Formula, Space group, System, Theory, Seebeck coefficient at 900 K (doping 1e+18 per cm³) [μV/K], Seebeck coefficient at 900 K (doping 1e+19 per cm³) [μV/K], Seebeck coefficient at 900 K (doping 1e+20 per cm³) [μV/K]
Ca(OH)2, P21/c, electrons, HSE06+SOC, -543, -346, -163